r2SCAN with HSE06 band edges run on double perovskite Ba2MgMoO6, nitrogen substituting for oxygen (remark: further charges may be stable) finished: number of unpaired electrons per defect of charge +3 = 0.00, number of unpaired electrons per defect of charge +2 = 1, number of unpaired electrons per defect of charge -1 = 0.00